DFT results

| formula | space group | theory | lowest optical phonon at the zone centre (negative if imaginary) [cm⁻¹] | mean linear thermal expansion coefficient at 300 K [10⁻⁶/K] | thermal expansion coefficient across the c axis at 300 K [10⁻⁶/K] | thermal expansion coefficient along the c axis at 300 K [10⁻⁶/K] | mean Grüneisen parameter at 300 K | heat capacity at constant pressure at 300 K [J/(mol K)] |
|---|---|---|---|---|---|---|---|---|
| ordered Ge₀.₇₅Si₀.₂₅ | R3m, No. 160 | GGA-PBEsol | 65.02 | 5.524 | 5.420 | 5.730 | 0.730 | 22.45 |